Calculated properties

When a (111) slab of orthorhombic ordered ZrGe0.75Si0.25 in Pmm2 is calculated with r2SCAN (remark: on the Zr2GeSi side of (111), next to Si and Zr, at a higher saddle than the lowest, with the bond at 1.83 Å), the DFT-r2SCAN transition-state energy for bond cleavage in N2 is 0.49 eV.